Simulation summary

| Crystal | Symmetry | Case | Functional | Result |
|---|---|---|---|---|
| (11-20) intermetallic IrRhCoNi surface | R3m | t_film = 7.9 Å | GGA-PBEsol | N(E) within ~0.2 eV of EF 1.627 states/eV per atom; spin polarization near the Fermi level -25.95 %; highest spin moment of any atom 1.917 Bohr magnetons |
| Ga7AlP3As5 | Cm | N substituting for P (site 3 of 3), 1 in 6 | r²SCAN | cell parameter a 12.94 Å; cell parameter along the b axis 3.916 Å; unit-cell parameter c 13.51 Å; mean dopant-site bond length (CN = 4) 2.049 Å; volume change per atom -3.415 % |